formula  space group  theory  remark  energy of mixing from PbTe and SnTe in the P63/mmc structure [meV/atom]
Pb$_5$SnTe$_6$  P-31m, No. 162  DFT-LDA  doubtful: it includes the strain energy of another functional's geometry  1.897